Bi₂Ni₃ [Ibam, no. 72] by r2SCAN -> electron occupation of the 3d subshell per nickel atom 8.9, barycentre of the filled part of the Ni 3d band referenced to the Fermi energy -1.77 eV, electron occupation of the 6s subshell per bismuth atom 1.9, barycentre of the filled part of the Bi 6s band referenced to the Fermi energy -10.96 eV, electron occupation of the 6p subshell per bismuth atom 3.3, barycentre of the filled part of the Bi 6p band referenced to the Fermi energy -3.10 eV
Zn4TeSe3 [P-43m] by r²SCAN+rVV10 with HSE06 band edges -> p-type Fermi-level pinning energy relative to the valence band maximum -0.36 eV, n-type doping limit below the CBM -0.09 eV
Gd3Mg3InGa2 [P-62m], 155Gd Mössbauer spectrum by r2SCAN -> Gd IS (vs. SmPd₃ source) 0.41 mm/s, quadrupole coupling eQV_zz at the Gd site 5.46 mm/s, EFG V_zz (Gd) 12.4 ×10²¹ V/m², asymmetry parameter of the electric field gradient at Gd 0.97
Ti₂HfO [Cmmm, no. 65], (110) slab, terminated by Ti over O by r2SCAN -> electron work function 3.67 eV
NiAs-type barium oxide [P6₃/mmc, no. 194] by PBEsol -> average electron effective mass 0.52 m₀ [measured: BaO (phase not stated): electron mass = 0.86 m_e (500 to 700 K, polaron, Hall mobility)]
PtMnCa₂Si₂O₁₀ [P2/c, no. 13] by r2SCAN -> site magnetic moment (max.) 2.41 Bohr magnetons, magnetic polarization J 0.00 T, energy of the lowest non-ferromagnetic order relative to the ferromagnetic state -36 meV per magnetic atom
EuRb₂CsF₆ [C2/m, no. 12] by r²SCAN shifted to the HSE06 gap -> RI (long-wavelength limit) 1.38, electronic part of the relative permittivity (ε_el) 1.92, 589 nm refractive index 1.39, Δn (long-wavelength limit) 0.003, birefringence value (Δn) at λ = 589 nm 0.004, Abbe number (ν_d) 120
UAg₂Rb₂S₄ [C2/m, no. 12] by r²SCAN+rVV10 shifted to the HSE06 gap -> RI (long-wavelength limit) 2.24, electronic part of the relative permittivity (ε_el) 5.03, 589 nm refractive index 2.37, Δn (long-wavelength limit) 0.170, birefringence value (Δn) at λ = 589 nm 0.249, photon energy hν at the 1 per micron onset of direct absorption 2.61 eV
Li₃NaSiO₄ [I4₁/a, no. 88] by r2SCAN -> mean Bader basin volume V_Bader of Na 8.6 Å^3, mean Bader basin volume V_Bader of Li 3.0 Å^3, mean Bader basin volume V_Bader of Si 2.8 Å^3, mean Bader basin volume V_Bader of O 17.6 Å^3
La2IrPd [Amm2] by r2SCAN -> shear modulus G 21.5 GPa, Young's modulus 59.4 GPa, Poisson's ratio 0.38, mass per unit volume 9.73 g cm⁻³, modulus of hydrostatic compression 83.2 GPa, Ranganathan–Ostoja-Starzewski anisotropy index 1.2
Sn₂ZrSc₃ [P4̄m2, no. 115] by r2SCAN -> mean Bader basin volume V_Bader of Sc 13.8 Å^3, mean Bader basin volume V_Bader of Zr 23.7 Å^3, mean Bader basin volume V_Bader of Sn 38.9 Å^3
amorphous Sb57Ge13Se30 by r²SCAN+rVV10 (remark: a learned potential made the glass; this method failed its lab check; its conductivities tend to be low) -> vibrational thermal conductivity at 600 K in the Allen–Feldman model 0.164 W/m-K
barium copper niobate [C2/m, no. 12] by r²SCAN+U -> net spin moment 0.00 μB per atom
Bi₆MgO₁₆S₂ [C2, no. 5], Sn incorporated on the Bi sublattice, 4c site (0.15, 0.51, 0.65), most favorable growth conditions for this defect by r²SCAN with HSE06 band edges -> defect formation energy ΔH_D,q (q = 0, E_F = E_V) 1.93 eV, defect formation energy ΔH_D,q (q = -1, E_F = E_V) 3.93 eV
Bi₂Pd₃As₂ [P2₁/c, no. 14] by r2SCAN -> mean atomic volume 21.5 Å^3/atom
Ga₂Ca₃Ba [Cmmm, no. 65] by r2SCAN -> net spin moment 0.00 μB per atom
Cu₂Nd₄O₇ [C2/m, no. 12] by r2SCAN -> electronic part of the relative permittivity (ε_el) 4.98, lattice contribution to the permittivity ε_latt 17.3, refractive index 2.23, linear birefringence 0.123, sub-gap reflectivity R 0.145, electronic polarizability α_e 26.2 Å³ per formula unit
Bi₄Au₃Pr₃ [I4̄3d, no. 220] by r²SCAN+rVV10 shifted to the HSE06 gap -> direct absorption coefficient at 589 nm 66 per μm, ideal solar cell efficiency for a 0.5 μm thick absorber with direct absorption only 19.8 %
VCr2Mn [F-43m] by r2SCAN -> magnetic polarization J 0.011 T, spin polarisation at the Fermi level 40 %
Ag2AsTeS4 [P1] by r²SCAN+rVV10 -> EFG V_zz (As) -20.5 ×10²¹ V/m², asymmetry parameter of the electric field gradient at As 0.50, modulus of the arsenic nuclear quadrupole coupling e²Qq/h 154 MHz, highest As NQR frequency 80.2 MHz, EFG V_zz (Te) -61.5 ×10²¹ V/m², asymmetry parameter of the electric field gradient at Te 0.55
CrTi2HfC2N2 [Cm], 4 + 4 superlattice by PBEsol -> mean density of states in a window of roughly ±0.4 eV centred on E_F 0.351 states/eV per atom, spin polarization P close to the Fermi level 0.32 %, largest on-site spin moment 1.857 Bohr magnetons
Tl4As3Bi [P-43m] by HSE06 (remark: without LO-TO splitting) -> top zone-centre optical mode 175 cm^-1
Sr [P63/mmc] by r2SCAN -> optical dielectric constant (real part, 633 nm) -7.9, imaginary part of the dielectric function at 633 nm 7.7
Co₂Sc₆Ge [Immm, no. 71] by derived from r²SCAN and from the RPA on formation and cohesion (on r²SCAN's orbitals) -> formation energy difference (RPA − DFT) -0.03 eV atom⁻¹